Computed values

PET-OMat-S (machine-learned potential) run on Li2HgSiS3Se (Cc, No. 9) finished: unit cell volume = 714.7 Å³, number of formula units Z = 4, volume per atom = 22.33 Å³
HSE06+D3(BJ) run on MgGa2Te4 (magnesium gallium telluride) (R-3m, No. 166) finished: volume of the conventional unit cell (hexagonal axes, Z = 3) = 611.9 Å³
r2SCAN run on intermetallic HfNb2Al (P4/mmm, No. 123) finished: unit cell volume = 73.40 Å³, number of formula units Z = 1
vdW-DF-cx run on K2PtCl6-type Rb2TeCl6 finished: volume of the unit cell = 1074 Å³, number of atoms in the cell = 36
r2SCAN run on LiBi2RuO6 (lithium bismuth ruthenium oxide) (P21/c, No. 14) finished: unit cell volume (20 atoms) = 244.0 Å³, volume per atom = 12.20 Å³
r2SCAN run on Ca2Mn2C3 (calcium manganese carbide) (C2/m, No. 12) finished: volume of the unit cell = 184.5 Å³, number of atoms in the cell = 14
r2SCAN run on YScNiAl2 (C2/m) finished: unit cell volume = 394.8 Å³, number of formula units Z = 4, volume per atom = 19.74 Å³
r2SCAN run on AgInS2 (R-3m) finished: conventional cell volume (hexagonal axes, Z = 3) = 239.4 Å³